Compound & Space group & Theory & Mean distance from the Ni site to its 4 nearest neighbours [Å] \\
\hline
monoclinic Zr4Ni4Si3Ge & Pm & r2SCAN & 2.413 \\